{"compound": "yttrium(III) telluride", "space_group": "Immm", "method": "PBEsol, with the gap widened to HSE06's", "electronic dielectric constant with a scissor shift to the HSE06 band gap": 9.4, "ε_static (Eg widened to the HSE06 value)": 19.6}
{"compound": "ordered Mg₀.₂Cd₀.₈S", "space_group": "I-4", "method": "PBEsol, with the gap widened to HSE06's", "electronic dielectric constant with a scissor shift to the HSE06 band gap": 4.9, "ε_static (Eg widened to the HSE06 value)": 8.2}
{"compound": "Au₃KRb₃Br", "space_group": "R-3m", "system": "carriers: holes", "method": "PBEsol, with the gap widened to HSE06's", "electronic dielectric constant with a scissor shift to the HSE06 band gap": 5.0, "ε_static (Eg widened to the HSE06 value)": 11.2}
{"compound": "zinc blende beryllium selenide", "method": "PBEsol, with the gap widened to HSE06's", "electronic dielectric constant with a scissor shift to the HSE06 band gap": 5.5, "ε_static (Eg widened to the HSE06 value)": 7.0}